When Ca$_{2}$PdPt$_{3}$Ga$_{4}$ (P-4m2, No. 115) is calculated with r2SCAN meta-GGA, the interband imaginary permittivity ε″ at 0.5 eV is 109, the interband imaginary permittivity ε″ at 0.75 eV is 69, the interband imaginary permittivity ε″ at 1 eV is 41, the interband imaginary permittivity ε″ at 1.25 eV is 31, the interband imaginary permittivity ε″ at 1.5 eV is 26 and the interband imaginary permittivity ε″ at 2 eV is 13.
We ran r2SCAN meta-GGA on Y$_{2}$ScP$_{3}$ (P-3m1, No. 164) and found that its interband imaginary permittivity ε″ at 3 eV is 9.8 and its interband imaginary permittivity ε″ at 5 eV is 8.0.
We ran r2SCAN meta-GGA on Zr$_{2}$RhAl (Amm2, No. 38) and found that its interband imaginary permittivity ε″ at 0.5 eV is 57, its interband imaginary permittivity ε″ at 0.75 eV is 74, its interband imaginary permittivity ε″ at 1 eV is 48, its interband imaginary permittivity ε″ at 1.25 eV is 36, its interband imaginary permittivity ε″ at 1.5 eV is 30 and its interband imaginary permittivity ε″ at 2 eV is 23.
We ran r2SCAN meta-GGA on Pd2Zn (I4/mmm) and found that its interband imaginary permittivity ε″ at 3 eV is 8.8 and its interband imaginary permittivity ε″ at 5 eV is 5.4.
When Sc$_{4}$TaIr$_{5}$ (P4/mmm, No. 123) is calculated with r2SCAN meta-GGA, the interband imaginary permittivity ε″ at 0.5 eV is 70, the interband imaginary permittivity ε″ at 0.75 eV is 43, the interband imaginary permittivity ε″ at 1 eV is 40, the interband imaginary permittivity ε″ at 1.25 eV is 30, the interband imaginary permittivity ε″ at 1.5 eV is 25 and the interband imaginary permittivity ε″ at 2 eV is 13.
When ScAgSb$_{2}$ (P4/nmm, No. 129) is calculated with r2SCAN meta-GGA, the interband imaginary permittivity ε″ at 0.5 eV is 30, the interband imaginary permittivity ε″ at 0.75 eV is 22, the interband imaginary permittivity ε″ at 1 eV is 23, the interband imaginary permittivity ε″ at 1.25 eV is 25, the interband imaginary permittivity ε″ at 1.5 eV is 25 and the interband imaginary permittivity ε″ at 2 eV is 19.
When Rh$_{6}$Ga$_{5}$ (Immm, No. 71) is calculated with r2SCAN meta-GGA, the interband imaginary permittivity ε″ at 3 eV is 13 and the interband imaginary permittivity ε″ at 5 eV is 6.0.
We ran r2SCAN meta-GGA on Ca$_{2}$Pd$_{3}$P (R-3m, No. 166) and found that its interband imaginary permittivity ε″ at 3 eV is 7.5 and its interband imaginary permittivity ε″ at 5 eV is 5.3.
We ran r2SCAN meta-GGA on Y3Pd4P4 (Immm) and found that its interband imaginary permittivity ε″ at 0.5 eV is 31, its interband imaginary permittivity ε″ at 0.75 eV is 24, its interband imaginary permittivity ε″ at 1 eV is 18, its interband imaginary permittivity ε″ at 1.25 eV is 13, its interband imaginary permittivity ε″ at 1.5 eV is 12 and its interband imaginary permittivity ε″ at 2 eV is 13.
When CaMnCoSi$_{2}$ (I-4m2, No. 119) is calculated with r2SCAN meta-GGA, the interband imaginary permittivity ε″ at 0.5 eV is 21, the interband imaginary permittivity ε″ at 0.75 eV is 19, the interband imaginary permittivity ε″ at 1 eV is 21, the interband imaginary permittivity ε″ at 1.25 eV is 24, the interband imaginary permittivity ε″ at 1.5 eV is 20 and the interband imaginary permittivity ε″ at 2 eV is 17.
We ran r2SCAN meta-GGA on Ti$_{3}$CoAl$_{2}$C (Fd-3m, No. 227) and found that its interband imaginary permittivity ε″ at 3 eV is 14 and its interband imaginary permittivity ε″ at 5 eV is 8.5.
When Sc$_{5}$Mg$_{2}$ (I4/mmm, No. 139) is calculated with r2SCAN meta-GGA, the interband imaginary permittivity ε″ at 0.5 eV is 89, the interband imaginary permittivity ε″ at 0.75 eV is 57, the interband imaginary permittivity ε″ at 1 eV is 31, the interband imaginary permittivity ε″ at 1.25 eV is 27, the interband imaginary permittivity ε″ at 1.5 eV is 23 and the interband imaginary permittivity ε″ at 2 eV is 16.
We ran r2SCAN meta-GGA on Ti$_{3}$NbGa$_{2}$ (P4/mmm, No. 123) and found that its interband imaginary permittivity ε″ at 0.5 eV is 39, its interband imaginary permittivity ε″ at 0.75 eV is 41, its interband imaginary permittivity ε″ at 1 eV is 36, its interband imaginary permittivity ε″ at 1.25 eV is 31, its interband imaginary permittivity ε″ at 1.5 eV is 27 and its interband imaginary permittivity ε″ at 2 eV is 27.
We ran r2SCAN meta-GGA on NiAl3 (Cmcm) and found that its interband imaginary permittivity ε″ at 3 eV is 20 and its interband imaginary permittivity ε″ at 5 eV is 7.3.
When YRhAl5 (P4/mmm) is calculated with r2SCAN meta-GGA, the interband imaginary permittivity ε″ at 3 eV is 16 and the interband imaginary permittivity ε″ at 5 eV is 11.
We ran r2SCAN meta-GGA on Tb$_{4}$RhCd (F-43m, No. 216) and found that its interband imaginary permittivity ε″ at 0.5 eV is 75, its interband imaginary permittivity ε″ at 0.75 eV is 48, its interband imaginary permittivity ε″ at 1 eV is 40, its interband imaginary permittivity ε″ at 1.25 eV is 36, its interband imaginary permittivity ε″ at 1.5 eV is 20 and its interband imaginary permittivity ε″ at 2 eV is 19.
When La5IrAu2 (Pbam) is calculated with r2SCAN meta-GGA, the interband imaginary permittivity ε″ at 0.5 eV is 106, the interband imaginary permittivity ε″ at 0.75 eV is 61, the interband imaginary permittivity ε″ at 1 eV is 37, the interband imaginary permittivity ε″ at 1.25 eV is 26, the interband imaginary permittivity ε″ at 1.5 eV is 23 and the interband imaginary permittivity ε″ at 2 eV is 15.
We ran r2SCAN meta-GGA on Sr$_{2}$Ga$_{2}$Sn$_{3}$ (C2/m, No. 12) and found that its interband imaginary permittivity ε″ at 3 eV is 18 and its interband imaginary permittivity ε″ at 5 eV is 4.9.
When TiNi$_{2}$Ga$_{5}$ (I4/mmm, No. 139) is calculated with r2SCAN meta-GGA, the interband imaginary permittivity ε″ at 0.5 eV is 33, the interband imaginary permittivity ε″ at 0.75 eV is 35, the interband imaginary permittivity ε″ at 1 eV is 33, the interband imaginary permittivity ε″ at 1.25 eV is 31, the interband imaginary permittivity ε″ at 1.5 eV is 32 and the interband imaginary permittivity ε″ at 2 eV is 28.
We ran r2SCAN meta-GGA on FeCu2 (I4/mmm) and found that its interband imaginary permittivity ε″ at 0.5 eV is 66, its interband imaginary permittivity ε″ at 0.75 eV is 30, its interband imaginary permittivity ε″ at 1 eV is 17, its interband imaginary permittivity ε″ at 1.25 eV is 9.8, its interband imaginary permittivity ε″ at 1.5 eV is 7.8 and its interband imaginary permittivity ε″ at 2 eV is 10.
When Cu4ScSe4 (I-42m) is calculated with r2SCAN meta-GGA, the interband imaginary permittivity ε″ at 0.5 eV is 12, the interband imaginary permittivity ε″ at 0.75 eV is 3.7, the interband imaginary permittivity ε″ at 1 eV is 1.9, the interband imaginary permittivity ε″ at 1.25 eV is 1.1, the interband imaginary permittivity ε″ at 1.5 eV is 0.64 and the interband imaginary permittivity ε″ at 2 eV is 0.58.
We ran r2SCAN meta-GGA on BaYPt2P2 (P-3m1) and found that its interband imaginary permittivity ε″ at 3 eV is 4.4 and its interband imaginary permittivity ε″ at 5 eV is 6.7.
When Pd3CuGa (Cmcm) is calculated with r2SCAN meta-GGA, the interband imaginary permittivity ε″ at 0.5 eV is 62, the interband imaginary permittivity ε″ at 0.75 eV is 45, the interband imaginary permittivity ε″ at 1 eV is 34, the interband imaginary permittivity ε″ at 1.25 eV is 25, the interband imaginary permittivity ε″ at 1.5 eV is 18 and the interband imaginary permittivity ε″ at 2 eV is 14.
We ran r2SCAN meta-GGA on Mn$_{2}$TaGa (Fm-3m, No. 225) and found that its interband imaginary permittivity ε″ at 0.5 eV is 23, its interband imaginary permittivity ε″ at 0.75 eV is 23, its interband imaginary permittivity ε″ at 1 eV is 36, its interband imaginary permittivity ε″ at 1.25 eV is 34, its interband imaginary permittivity ε″ at 1.5 eV is 29 and its interband imaginary permittivity ε″ at 2 eV is 18.